First-principles data

DFT (r2SCAN) run on V2O5 (vanadium(V) oxide) in P4/n, temperature: 900, carriers: electrons, doping: 19 finished: electron drift mobility along the second-best axis at T = 900 K from AMSET = 4 cm²/(V s), relative contribution of polar optical phonons to electron scattering in the pure crystal at 900 K = 98 %, electron POP scattering rate at 900 K (undoped crystal) = 364.5 per ps, μ_n from AMSET at 900 K and 10¹⁹ electrons/cm³ = 3 cm²/(V s), electron conductivity σ_n at 900 K (10¹⁹ electrons/cm³, AMSET) = 4 S/cm, maximum n-type power factor along the best axis at 900 K (AMSET) = 7.8 μW/(cm K²)